Computed values

| formula | symmetry | method | remark | result |
|---|---|---|---|---|
| L21 GaMnCo$_2$ | - | WC | - | total spin moment per formula unit 4.08 μB |
| Co5Al2Te3 | P21/m | r2SCAN+rVV10 | the magnetic order is undecided | net moment m per formula unit 4.93 Bohr magnetons |
| barium manganese indium oxide (BaMnIn$_4$O$_8$) | Imm2 | PBE+U | another spin order may be lower | net magnetic moment 5.00 μB/formula unit |
| MoNb2O8Ti | Cm | PBEsol | not the ground state | total spin moment 1.26 μB/formula unit |
| Ac$_2$SrSeF$_6$ | P-3m1 | r2SCANh | - | net magnetic moment 0.00 μB/formula unit |
| trigonal kalsilite (AlKSiO$_4$) | - | HSE06 | - | magnetic moment 0.00 μB/formula unit |
| lanthanum rhodium germanide (LaRhGe) | P2$_1$/c | r2SCAN | - | total magnetic moment 0.00 μB/formula unit |
| bismuth copper fluoride (Bi$_2$CuF$_{11}$) | P-1 | r2SCAN | - | net magnetic moment 1.02 μB/formula unit |
| Rb7Na4PbCe4F24 | P2 | r2SCAN+U | the magnetic order is undecided | total spin moment 3.00 μB per formula unit |
| BiC$_6$F$_3$ | P-1 | r2SCAN+rVV10 | - | net moment m per formula unit 0.00 Bohr magnetons |
| vanadium palladium antimonide (V$_6$PdSb) | Pm-3 | HSE06 | other calculations of this phase find no net moment | net magnetic moment 4.72 μB/formula unit |
| lanthanum iron antimonide (LaFe$_4$Sb$_{12}$) | Im-3 | HSE06 | in its own antiferromagnetic order | total spin moment 0.00 μB per formula unit |